Calculated properties

chalcopyrite LiInTe2 [I-42d]; DFT-PBEsol; formation energy -0.6 eV per atom
Sc4Au3LaO12 [Im-3], at T = 300 K; DFT-r2SCAN; frequency below which heat is carried in 100 nm grains (50%) 86 cm-1; frequency below which heat is carried in 100 nm grains (90%) 250 cm-1